crystal	space group	functional	ε$_∞$	refr. index	refractive index anisotropy (Δn)	reflectivity below the band gap	clamped-ion polarisability [Å³ per formula unit]	observed
MgMo$_2$O$_4$	Fd$\bar{3}$m	HSE06	4.92	2.22	0.000	0.143	11.4	-
C12H22CaO14	C2	HSE06	2.45	1.56	0.074	0.048	30.7	-
ZnAu$_2$O$_4$	I4$_1$/a	HSE06	6.68	2.58	0.263	0.195	13.1	-
paraelectric hexagonal YMnO$_3$	-	HSE06	4.56	2.13	0.016	0.131	8.10	YMnO3 (hexagonal, P63cm): refractive index = 4 (far infrared, 15 to 50 cm-1, far-infrared transmission)